Calculated properties

1. HfSe$_{2}$ (P$\bar{3}$m1, No. 164), temperature: 600, bands: hse06, carriers: holes, doping: 19: AMSET without the carriers' screening of phonons (r2SCAN's bands fitted to HSE06's, with spin-orbit coupling) Seebeck coefficient calculated with AMSET at 600 K and a hole concentration of 10¹⁹ cm⁻³ 330 μV/K, AMSET power factor S²σ at optimal hole doping at 600 K 8.8 μW/(cm K²), AMSET best-axis power factor S²σ at optimal hole doping at 600 K 10.2 μW/(cm K²), AMSET p-type PF_best/PF_worst at 600 K and the optimal doping for the best axis 1.7, figure of merit zT at 600 K and optimal hole doping, using an assumed value of κ$_{l}$ 0.34